Calculated properties

Calculations on BaCrNiAs2 (I-4m2) with DFT (LDA) yield a mean density of states in a window of roughly ±0.4 eV centred on EF of 0.637 states/eV per atom, a spin polarisation of the electronic states near the Fermi level of 25.88 % and a highest spin magnetic moment among all atomic sites of 2.185 μB.
Calculations on monoclinic AsTe₂ (P2₁, monoclinic) with rVV10 yield a mean density of states in a window of roughly ±0.4 eV centred on EF of 0.377 states/eV per atom.
With HISS, we obtain for a substitutional phosphorus impurity at the antimony site (site 1 of 6) in orthorhombic indium gallium aluminum antimonide In₄GaAlSb₆ (Pmm2, orthorhombic) (1 of 12 replaced) (remark: doubtful) a mean density of states in a window of roughly ±0.4 eV centred on EF of 0.243 states/eV per atom.
With DFT (LDA), we obtain for L12 Pt₃Cr (Pm3̄m, cubic) a mean density of states in a window of roughly ±0.4 eV centred on EF of 1.095 states/eV per atom, a spin polarisation of the electronic states near the Fermi level of 59.55 % and a highest spin magnetic moment among all atomic sites of 2.502 μB. Measurements on it find an ordered moment of 2.22 μB (for Cr, 300 K, ordered alloy).
With DFT (LDA), we obtain for a neutral Ga interstitial in In6GaBi (P4/mmm) (32-atom cell) a mean density of states in a window of roughly ±0.4 eV centred on EF of 0.446 states/eV per atom.
With BEEF-vdW, we obtain for a neutral gallium vacancy defect in tetragonal LaCuZnGa₂ intermetallic (I4̄m2, tetragonal) (25-site supercell) a mean density of states in a window of roughly ±0.4 eV centred on EF of 0.558 states/eV per atom.
Calculations on a substitutional lutetium impurity at the yttrium site (6-fold site) in rhombohedral yttrium ruthenium iodide Y₇RuI₁₂ (R3̄, rhombohedral) (1 of 14 replaced) with DFT (PBEsol) yield a mean density of states in a window of roughly ±0.4 eV centred on EF of 0.503 states/eV per atom, a spin polarisation of the electronic states near the Fermi level of -5.71 %, a net μ_spin per cell of 1.827 μB and a highest spin magnetic moment among all atomic sites of 0.053 μB.
Calculations on trigonal NiCu₁₀Al₃ intermetallic (P3m1, trigonal) (at 12 GPa) with DFT (LDA) (remark: doubtful) yield a mean density of states in a window of roughly ±0.4 eV centred on EF of 0.386 states/eV per atom.